According to r²SCAN+rVV10, rhombohedral KLaO2(10-14) deposited on tetragonal MgH2(100), fit 2 has a separation work of 0.476 J/m², a d_min (film–substrate) of 1.93 Å and an interfacial dipole shift of -1.41 eV.
According to r²SCAN, Ti2NiRh5 in Pbam has an unscreened free-carrier plasma energy ħω_p of 4.70 eV, a minimum Drude plasma frequency over polarization directions of 4.33 eV, an energy of the lowest plasmon mode of 9.89 eV, an αs (opaque sample) of 34 %, a visible light transmittance of a 10 nm film of 9 % and a spectral width of the hyperbolic regime of 0.00 eV.
According to r²SCAN, amorphous Si–Y–Ta–O (25.3 at.% Si, 7.2 at.% Y, 1.7 at.% Ta and 65.8 at.% O) (remark: a learned potential made the glass) has a formation energy per atom of -3.075 eV atom⁻¹.
At the r²SCAN+rVV10 level, Bi3IrBa in Pmn2_1 shows an absorptive part of the interband relative permittivity at 0.5 eV of 55, an absorptive part of the interband relative permittivity at 0.75 eV of 31, an absorptive part of the interband relative permittivity at 1 eV of 28, an absorptive part of the interband relative permittivity at 1.25 eV of 24, an absorptive part of the interband relative permittivity at 1.5 eV of 20 and an absorptive part of the interband relative permittivity at 2 eV of 19.
At the PBEsol level, BeZnSeTe in I-4m2 shows an energy per atom referenced to the Pmm2 atomic arrangement of 6.219 meV atom⁻¹.
According to r²SCAN, a (11-20)-oriented surface of hexagonal RuScSi (top layer Ru, then 2 Sc and, on the other side, top layer 2 Ru, then 3 Si) has a mean surface energy γ of 2.34 J/m² and a mean tensile surface stress τ (in-plane average) of 1.3 N/m.
According to r²SCAN, Zn5Ga2Al4 in C2/m has an elastic modulus c44 of 27.6 GPa, an elastic modulus c55 of 18.0 GPa, an elastic modulus c66 of 18.1 GPa, an elastic modulus c15 of 13.5 GPa, an elastic modulus c25 of 4.3 GPa and an elastic modulus c35 of 6.0 GPa.
According to r²SCAN, AlZn2Ti2 in Cmmm has a mass density of 5.46 g/cm^3, an energy relative to competing phases of 21 meV atom⁻¹, an E_coh per atom of 3.51 eV atom⁻¹ and a density of states at the Fermi energy of 0.46 per eV per atom.
At the PBEsol+D3(BJ) level, an ultrathin sheet of CdCl2 in R-3m (3 layers thick) (remark: doubtful) shows a direction-averaged hole mass mh (harmonic mean) of 4.948 m_0.
According to r²SCAN+U+rVV10 shifted to the HSE06 gap, PbCd2MnCl8 in P2/m has a RI at 589 nm (vibration direction 40° from a) of 1.95, a refractive index n for 589 nm light polarised at 39° to the c axis of 1.97 and an index of refraction for b-polarized light (589 nm) of 2.01.
According to r²SCAN+rVV10, PuCsP2S7 in P2_1/c has an electron m* (∥ c) of 42 m_0.
According to r²SCAN, Al3PtRu2 in Cmmm has an elastic modulus c44 of 125 GPa, an elastic modulus c55 of 129 GPa and an elastic modulus c66 of 148 GPa.